Calculated properties

Cu<sub>2</sub>ZnSiTe<sub>2</sub>Se<sub>2</sub> (Fmm2, orthorhombic) by r2SCAN+SOC (remark: The undoped crystal's own electrons and holes change the coefficient by 10 μV/K or more up to 10¹⁹ per cm³ at 600 K and up to 10¹⁹ at 900 K, and the second set's often at heavier doping and lower temperature too. Those values, of which some even have their sign reversed, hang on the gap, and on giving electrons and holes the same relaxation time. r2SCAN usually makes a gap too narrow. HSE06 gives these bands a gap of 0.85 eV) -> thermoelectric power of the undoped crystal at 300 K -90 uV/K, thermoelectric power of the undoped crystal at 600 K -81 uV/K, thermoelectric power of the undoped crystal at 900 K -75 uV/K
amorphous (Sc<sub>2</sub>O<sub>3</sub>)<sub>0.5</sub>(Y<sub>2</sub>O<sub>3</sub>)<sub>0.5</sub> by r2SCAN+rVV10 (remark: a learned potential made the glass) -> Cahill-Watson-Pohl minimum thermal conductivity at T = 300 K 1.1 W/mK, high-temperature minimum thermal conductivity (Cahill model) 1.2 W/mK, longitudinal sound velocity 6.12 km/s, shear-wave velocity V<sub>S</sub> 3.20 km/s
Na3PuTi2Te6 (C2/m) by r2SCAN+rVV10 -> Ti-site V<sub>zz</sub> 5.57 ×10²¹ V/m², EFG asymmetry (Ti) 0.14, abs(C<sub>Q</sub>) for Ti 33.2 MHz, Ti NQR frequency ν<sub>NQR</sub> (highest line) 7.11 MHz
Y6ZnSn2 (P-62m) by DFT-r2SCAN -> elastic stiffness constant C<sub>11</sub> 112 GPa, elastic stiffness constant C<sub>12</sub> 32.4 GPa, elastic stiffness constant C<sub>13</sub> 42.8 GPa, elastic stiffness constant C<sub>33</sub> 79.2 GPa, elastic stiffness constant C<sub>44</sub> 45.7 GPa
KPrF<sub>4</sub> (Pnma, orthorhombic) by DFT-r2SCAN -> elastic stiffness constant C<sub>44</sub> 23.7 GPa, elastic stiffness constant C<sub>55</sub> 31.1 GPa, elastic stiffness constant C<sub>66</sub> 36.8 GPa
MoNi2Rh (Pnma) by DFT-r2SCAN -> calculated bandgap 0.0 eV
KNaFe<sub>2</sub>Cl<sub>6</sub> (C2/c, monoclinic) by r2SCAN+U+rVV10 -> minimum Fe–Cl interatomic distance 2.27 Å, minimum Na–Cl interatomic distance 2.74 Å, minimum K–Cl interatomic distance 3.16 Å
Zr<sub>2</sub>Se (Pnnm, orthorhombic) by r2SCAN+rVV10 -> shear modulus 62 GPa, tensile modulus 161 GPa
Sr<sub>2</sub>Mn(BO<sub>3</sub>)<sub>2</sub> (R-3m, rhombohedral) by r2SCAN+U -> electron density-of-states effective mass 0.52 m0, CB effective density of states at 300 K 9.5e+18 cm⁻³, E(next same-spin CB) − E(lowest CB) 0.94 eV, hole effective mass 2.0 m0, hole density-of-states effective mass 3.6 m0, valence band effective density of states N<sub>v</sub> at 300 K 1.7e+20 cm⁻³
amorphous Nd1O1.09N0.27 on GaN by r2SCAN with hybrid band edges (remark: a learned potential made the glass; this method failed a lab check: barrier for electrons; 4f levels left out) -> electron injection barrier 0.901 eV
GaSb (I-4m2), (100) surface, 13.6 Å film by DFT-PBEsol -> work function 4.4 eV [observed: GaSb (F-43m): work function = 4 eV (single crystal, (100) face, p-type)]
amorphous Ga<sub>40</sub>O<sub>60</sub>, nitrogen on the oxygen site (N<sub>O</sub>), avg. over sites, E<sub>F</sub> = 0 at the VBM, N<sub>2</sub> and O<sub>2</sub> molecule references by DFT-r2SCAN (remark: the same calculation in HSE06 failed its lab check; a learned potential made the glass) -> defect formation energy E<sub>f</sub> in the +1 charge state 3.85 eV, defect formation energy E<sub>f</sub> in the 0 charge state 4.65 eV, defect formation energy E<sub>f</sub> in the -1 charge state 5.78 eV
Ca2AlWO6 (P21/c) by r2SCAN+U shifted to the HSE06 gap -> calculated optical absorption onset relative to E<sub>g</sub> 0.26 eV, photon energy hν at the 10 per micron onset of direct absorption 1.92 eV, direct optical absorption coefficient α at λ = 589 nm 7.8 per μm, theoretical maximum power conversion efficiency of a 0.5 μm thick solar cell from direct absorption 15.4 %
Ga<sub>2</sub>Al<sub>3</sub>O<sub>8</sub> (C2/m, monoclinic) by OFR2 (remark: doubtful: it includes the strain energy of another functional's geometry) -> formation energy from the elements -2.5 eV atom⁻¹
ilmenite-type calcium metastannate, electron carriers by r2SCAN+SOC -> 900 K Seebeck coefficient when doped to 1e+18 carriers per cubic centimeter -518 uV/K, 900 K Seebeck coefficient when doped to 1e+19 carriers per cubic centimeter -322 uV/K, 900 K Seebeck coefficient when doped to 1e+20 carriers per cubic centimeter -144 uV/K
Sr2GaGeN (P21/m) by DFT-r2SCAN -> elastic stiffness constant C<sub>44</sub> 32.9 GPa, elastic stiffness constant C<sub>55</sub> 34.8 GPa, elastic stiffness constant C<sub>66</sub> 34.5 GPa, elastic stiffness constant C<sub>15</sub> 4.5 GPa, elastic stiffness constant C<sub>25</sub> 2.1 GPa, elastic stiffness constant C<sub>35</sub> 11.0 GPa